Computed values

| Compound | Functional | Remark | Volumetric mass density [g/cm³] |
|---|---|---|---|
| non-crystalline germanium titanium oxide (Ti/(Ge+Ti) = 0.14) | r2SCAN+rVV10 | a learned potential made the glass | 3.56 |